formula & space group & system & method & remark & result \\
\hline
GST-124 (GeSb2Te4) & R3m & positive charge carriers (holes) & r2SCAN + spin-orbit coupling & The undoped crystal's own electrons and holes change the coefficient by 10 μV/K or more up to 10¹⁹ per cm³ at 300 K, up to 10²⁰ at 600 K and up to 10²⁰ at 900 K, and the second set's often at heavier doping and lower temperature too. Those values hang on the overlap, and on giving electrons and holes the same relaxation time. r2SCAN can close a real gap. HSE06 gives these bands no gap & maximum S²σ/τ at 600 K for abs(S) ≥ 100 μV/K 18 ×10¹⁰ W/(m K² s) \\
BaCa2H14Ti2 & I4/mmm & positive charge carriers (holes) & r2SCAN + spin-orbit coupling & - & peak thermoelectric power factor per relaxation time at room temperature 8.8 ×10¹⁰ W/(m K² s); peak thermoelectric power factor per relaxation time at 600 K 17 ×10¹⁰ W/(m K² s); peak thermoelectric power factor per relaxation time at 900 K 24 ×10¹⁰ W/(m K² s) \\
Cd4TeS3 & R3m & holes & HSE06 + spin-orbit coupling & - & peak thermoelectric power factor per relaxation time at room temperature 3.7 ×10¹⁰ W/(m K² s); peak thermoelectric power factor per relaxation time at 600 K 6.4 ×10¹⁰ W/(m K² s); peak thermoelectric power factor per relaxation time at 900 K 8.6 ×10¹⁰ W/(m K² s) \\
Zn4OF6 & P42/nmc & electrons & r2SCAN + spin-orbit coupling & - & peak thermoelectric power factor per relaxation time at room temperature 2.6 ×10¹⁰ W/(m K² s); peak thermoelectric power factor per relaxation time at 600 K 7.4 ×10¹⁰ W/(m K² s); peak thermoelectric power factor per relaxation time at 900 K 13 ×10¹⁰ W/(m K² s) \\
Cu2CdSiS4 & I-42m & electrons & r2SCAN + spin-orbit coupling & - & maximum S²σ/τ at 600 K for abs(S) ≥ 100 μV/K 5.1 ×10¹⁰ W/(m K² s); maximum S²σ/τ at 900 K for abs(S) ≥ 100 μV/K 9.9 ×10¹⁰ W/(m K² s) \\
Sc3InS6 & R3 & holes & HSE06 + spin-orbit coupling & - & maximum S²σ/τ at room temperature for abs(S) ≥ 100 μV/K 7.6 ×10¹⁰ W/(m K² s) \\
indium(II) sulfide (InS) & Pnnm & conduction-band electrons & r2SCAN + spin-orbit coupling & - & peak thermoelectric power factor per relaxation time at 900 K 46 ×10¹⁰ W/(m K² s) \\
HoInMg & P-62m & positive charge carriers (holes) & DFT-HSE06 & - & peak thermoelectric power factor per relaxation time at room temperature 1.0 ×10¹⁰ W/(m K² s); peak thermoelectric power factor per relaxation time at 600 K 3.0 ×10¹⁰ W/(m K² s); peak thermoelectric power factor per relaxation time at 900 K 4.5 ×10¹⁰ W/(m K² s) \\
HfNiSi & Pnma & positive charge carriers (holes) & r2SCAN + spin-orbit coupling & The undoped crystal's own electrons and holes change the coefficient by 10 μV/K or more up to 10²⁰ per cm³ at 300 K, up to 10²¹ at 600 K and up to 10²¹ at 900 K, and the second set's often at heavier doping and lower temperature too. Those values, of which some even have their sign reversed, hang on the overlap, and on giving electrons and holes the same relaxation time. HSE06 gives these bands no gap & peak thermoelectric power factor per relaxation time at room temperature 4.5 ×10¹⁰ W/(m K² s); peak thermoelectric power factor per relaxation time at 600 K 4.2 ×10¹⁰ W/(m K² s); peak thermoelectric power factor per relaxation time at 900 K 0.041 ×10¹⁰ W/(m K² s) \\
chalcopyrite MgP2Sn & - & positive charge carriers (holes) & r2SCAN + spin-orbit coupling & - & peak thermoelectric power factor per relaxation time at room temperature 17 ×10¹⁰ W/(m K² s); peak thermoelectric power factor per relaxation time at 600 K 47 ×10¹⁰ W/(m K² s); peak thermoelectric power factor per relaxation time at 900 K 74 ×10¹⁰ W/(m K² s) \\
barium orthothiosilicate (Ba2SiS4) & Pnma & conduction-band electrons & r2SCAN + spin-orbit coupling & - & peak thermoelectric power factor per relaxation time at room temperature 9.7 ×10¹⁰ W/(m K² s); peak thermoelectric power factor per relaxation time at 600 K 18 ×10¹⁰ W/(m K² s) \\
SnS2 & R-3m & electrons & r2SCAN + spin-orbit coupling & - & peak thermoelectric power factor per relaxation time at room temperature 15 ×10¹⁰ W/(m K² s); peak thermoelectric power factor per relaxation time at 600 K 32 ×10¹⁰ W/(m K² s); peak thermoelectric power factor per relaxation time at 900 K 52 ×10¹⁰ W/(m K² s) \\